DFT results

With r²SCAN+U, we obtain for Cs4Mn2PdF12 in I41/amd a single-axis rms displacement u_rms (Cs, 0 K) of 0.047 Å, a single-axis rms displacement u_rms (Mn, 0 K) of 0.047 Å, a single-axis rms displacement u_rms (Pd, 0 K) of 0.039 Å and a single-axis rms displacement u_rms (F, 0 K) of 0.072 Å.

Calculations on tetragonal SrRh2Ge2 in I4/mmm, No. 139 with r²SCAN + spin-orbit coupling (remark: The undoped crystal's own electrons and holes change the coefficient by 10 μV/K or more up to 10²¹ per cm³ at 300 K, up to 10²¹ at 600 K and up to 10²¹ at 900 K, and the second set's often at heavier doping and lower temperature too. Those values, of which some even have their sign reversed, hang on the overlap, and on giving electrons and holes the same relaxation time) yield a Seebeck coefficient at zero doping and T = 300 K of -1 μV/K, a Seebeck coefficient at zero doping and T = 600 K of -2 μV/K and a Seebeck coefficient at zero doping and T = 900 K of -2 μV/K.